1. Cu(HSeO3)2 in P21/c: r2SCAN+U energy above the hull (EAH) 0.0 meV/atom, volumetric mass density 3.85 g/cm³
2. hexagonal LaAuZn in P6$_{3}$/mmc: DFT-r2SCAN Im ε$_{inter}$ at ħω = 3 eV 7.3, Im ε$_{inter}$ at ħω = 5 eV 8.2